Simulation summary

compound; space group; case; functional; direction-averaged surface stress (tensile positive) [N/m]
tetragonal CsAgO; I4/mmm; (101) surface, outermost layer half a layer of Cs, subsurface O; r2SCAN+rVV10; 0.2